Computed values

Task: estimate the HSE06 hybrid DFT result for BGaIn2NP3 (P1, no. 1) (+2% biaxial strain in the (010) plane).
Answer: maximum distance from In to its first-shell neighbors 2.683 Å and perpendicular strain ε_⊥ along the (010) normal -1.356 %

Q: What does HSE06 hybrid DFT give for As2Ga2In3P3 (Imm2, no. 44)?
A: The maximum distance from In to its first-shell neighbors is 2.610 Å.